Simulation summary

C18H6Br2Cl6N (P-1) | r2SCAN+rVV10 | avg. Bader charge (C) 0.11 e | avg. Bader charge (H) 0.11 e | avg. Bader charge (N) -1.28 e | avg. Bader charge (Br) -0.04 e | avg. Bader charge (Cl) -0.22 e
MnCdH<sub>2</sub>F<sub>8</sub> (C2/m, monoclinic) | r2SCAN+U+rVV10 | avg. Bader charge (Cd) 1.55 e | avg. Bader charge (Mn) 2.27 e | avg. Bader charge (H) 0.76 e | avg. Bader charge (F) -0.67 e